Calculated properties

ZrHfGe₂O₈ (I4̄m2) | r2SCAN | Miller ratio: 0.001 pm/V
Ti5ZnGa2 (I4/mmm) | LDA | theoretical band gap: 0.00 eV
Zr2TiC3 (P-3m1), (11-22) surface, sites: 1 | RPA, on RPBE's structures | adsorption energy of H in the RPA: -1.47 eV
Al2SiO4F2 (Pnma), electrons | r2SCAN + SOC | Seebeck coefficient at 600 K (doping 1e+18 per cm³): -482 μV/K | Seebeck coefficient at 600 K (doping 1e+19 per cm³): -287 μV/K | Seebeck coefficient at 600 K (doping 1e+20 per cm³): -116 μV/K